Simulation summary

VCuI2F in C2/m; PBEsol; magnetic moment: 0.00 μB/formula unit
ZnTi6N4 (zinc titanium nitride) in P-3m1, trigonal; r2SCAN (remark: the magnetic order is undecided); magnetic moment: 0.6 μB/formula unit
CeIrCoSi2 (cerium iridium cobalt silicide) in F222, orthorhombic; N12 (remark: another spin order may be lower); net moment per formula unit: 0.78 μB
intermetallic Fe3CoGa in Cm, monoclinic; r2SCAN; net moment per formula unit: 9.53 μB
intermetallic ScNbCo4 in F-43m, cubic; PBEsol; total magnetization: 0.00 μB per formula unit
CuNi2Mn3P6O24 in P1, triclinic; r²SCAN+U; total magnetic moment per formula unit: 12.00 μB
MnGaGe (manganese gallium germanide) in P4/nmm, tetragonal; r2SCAN; total spin moment: 0.00 μB per formula unit
Ni4MnO5 (nickel manganese oxide) in C2/c, monoclinic; r²SCAN+U; total magnetic moment per formula unit: 0.00 μB